Calculated properties

KMg<sub>4</sub>Sb<sub>3</sub> [R-3m, #166]; HSE06; volume of the unit cell (hexagonal axes, 24 atoms): 733.5 Å³
NiPd [R-3m, #166]; PBE; unit cell volume (hexagonal axes): 80.12 Å³; number of formula units Z: 3; volume per atom: 13.35 Å³
Mo<sub>3</sub>N<sub>2</sub> [R-3m, #166]; r²SCAN; unit cell volume (hexagonal axes, 15 atoms): 168.0 Å³
MoCd<sub>4</sub> [Im-3m, #229]; TM; volume of the conventional unit cell (10 atoms): 259.8 Å³
Sb2O2Se [I4/mmm]; PBEsol; unit cell volume (Z = 2): 165.2 Å³
NbWS<sub>2</sub>Se<sub>2</sub> [Pm, #6]; PBE+D3(BJ); unit-cell volume: 115.0 Å³; number of formula units Z: 1; volume per atom: 19.16 Å³
Ba<sub>2</sub>TeF<sub>2</sub> [I4/mmm, #139]; r2SCAN+rVV10; conventional cell volume (10 atoms): 263.8 Å³
Cu<sub>3</sub>Fe<sub>2</sub>(SeO<sub>3</sub>)<sub>6</sub> [P2<sub>1</sub>/c, #14]; r2SCAN+U; volume of the conventional unit cell: 780.1 Å³; number of atoms in the cell: 58; volume per atom: 13.45 Å³